Calculated properties

compound, space group, method, result, expt.
monoclinic Zn2Ag8Ca, C2/m, r²SCAN, E above hull 59 meV per atom; cohesive energy Ec 2.61 eV/atom; DOS at the Fermi level 0.25 per eV per atom; band value of the electronic specific heat coefficient 6.6 mJ/(mol K²); ρ 8.83 g/cc, -
ZrPt5Au2, Fmmm, r²SCAN, E above hull 85 meV per atom; cohesive energy Ec 5.61 eV/atom; DOS at the Fermi level 0.41 per eV per atom; band value of the electronic specific heat coefficient 7.76 mJ/(mol K²); ρ 18.53 g/cc; ΔEf with SOC -0.479 eV/atom, -
tetragonal CuNi2Sc5, I4/mcm, r²SCAN, E above hull 34 meV per atom; cohesive energy Ec 4.45 eV/atom; DOS at the Fermi level 0.90 per eV per atom; band value of the electronic specific heat coefficient 17.04 mJ/(mol K²); ρ 4.54 g/cc, -
Ni2RuPt, I-4m2, r²SCAN, E above hull 116 meV per atom; cohesive energy Ec 5.28 eV/atom; DOS at the Fermi level 1.14 per eV per atom; band value of the electronic specific heat coefficient 10.72 mJ/(mol K²); ρ 13.72 g/cc; ΔEf with SOC 0.034 eV/atom, -
orthorhombic Pd2Ni2Pt4Li, Imm2, PBEsol+DMFT, Sommerfeld parameter γ 41.544 mJ/(mol K²), -
CeNi2, Fd-3m, r²SCAN, E above hull 35 meV per atom; cohesive energy Ec 4.74 eV/atom; DOS at the Fermi level 1.44 per eV per atom; band value of the electronic specific heat coefficient 10.20 mJ/(mol K²); ρ 9.47 g/cc, "Sommerfeld coefficient 29.4 mJ/(mol K²) (MgCu2 type, low-temperature linear term)"
tetragonal Al2Mg9La, I4_1/amd, r²SCAN, E above hull 61 meV per atom; cohesive energy Ec 2.28 eV/atom; DOS at the Fermi level 0.52 per eV per atom; band value of the electronic specific heat coefficient 14.8 mJ/(mol K²); ρ 2.47 g/cc, -
cubic AlCo2Mo, Fm-3m, PBEsol+DMFT, Sommerfeld parameter γ 45.32 mJ/(mol K²), -
iron metagermanate clinopyroxene (FeGeO3), C2/c, r2SCAN+U, constant-volume heat capacity at 50 K 12.0 J/(mol K); constant-volume heat capacity at 100 K 38.0 J/(mol K); constant-volume heat capacity at 200 K 74.0 J/(mol K); constant-volume heat capacity at 298 K 93.0 J/(mol K); constant-volume heat capacity at 600 K 114.5 J/(mol K); constant-volume heat capacity at 1000 K 120.5 J/(mol K), -
tetragonal Rh5Mg4Ge, P4/mmm, r²SCAN, E above hull 73 meV per atom; cohesive energy Ec 4.32 eV/atom; DOS at the Fermi level 0.33 per eV per atom; band value of the electronic specific heat coefficient 7.7 mJ/(mol K²); ρ 7.84 g/cc, -
tetragonal MgAg2GeSe4, I-4, r2SCAN+rVV10, phonon entropy Sph(50 K) 68.0 J/(mol K); phonon entropy Sph(100 K) 143.2 J/(mol K); phonon entropy Sph(200 K) 253.6 J/(mol K); phonon entropy Sph(298 K) 326.4 J/(mol K); phonon entropy Sph(600 K) 462.4 J/(mol K); phonon entropy Sph(1000 K) 563.2 J/(mol K), -
monoclinic V2TiSe6, C2/m, r2SCAN+rVV10, E above hull 15 meV per atom; cohesive energy Ec 4.44 eV/atom; DOS at the Fermi level 0.25 per eV per atom; band value of the electronic specific heat coefficient 5.40 mJ/(mol K²); ρ 5.35 g/cc, -